First-principles data

| Compound | Space group | Functional | Hyperbolic spectral bandwidth Δ(ħω) [eV] | Interband ε2 averaged over 800–2500 nm |
|---|---|---|---|---|
| Y₄CPS₂ | P2/m | DFT-r2SCAN | 0.00 | 0.89 |
| ZrNb₃C₄ | R3̄m | DFT-r2SCAN | 0.00 | 25 |
| Ba₂Rh₄BiSb₃ | P4̄m2 | DFT-r2SCAN | 0.00 | 31 |
| La₂PdZn₃Al₄ | P4̄m2 | DFT-r2SCAN | 0.00 | 29 |
| Sr₃RhZn | Pmmn | DFT-r2SCAN | 0.00 | 21 |
| Cu2Al3 | R-3m | DFT-r2SCAN | 0.00 | 69 |
| Sr₄Pd₂Bi₅ | P2/m | r2SCAN+rVV10 | 0.00 | 29 |
| V2CSe | P63/mmc | DFT-r2SCAN | 0.00 | 48 |
| ZnGa₆Sn | P1̄ | DFT-r2SCAN | 0.00 | 39 |
| InSb2Te | P4/mmm | r2SCAN+rVV10 | 0.00 | 22 |
| Ti2Nb8Mo | C2/m | DFT-r2SCAN | 0.00 | 56 |
| La₂Ni₄InGa | P3̄m1 | DFT-r2SCAN | 0.00 | 25 |
| Mg₄Pd₂CuAg | R3̄m | DFT-r2SCAN | 0.00 | 15 |
| Sr₃Rh₃Sn | Cmcm | DFT-r2SCAN | 0.00 | 26 |
| MgNi₄Zn₃ | P4/mmm | DFT-r2SCAN | 0.00 | 27 |
| BaCa₂Mg₃ | P4/mmm | DFT-r2SCAN | 0.00 | 21 |
| MgCu₆Si₂ | P4/mmm | DFT-r2SCAN | 0.00 | 30 |
| Mg₄PdSb | C2/c | DFT-r2SCAN | 0.00 | 32 |
| SrNi₂Sb₂ | P4/nmm | DFT-r2SCAN | 0.00 | 26 |
| La₃Zn₈Al₃ | Immm | DFT-r2SCAN | 0.00 | 48 |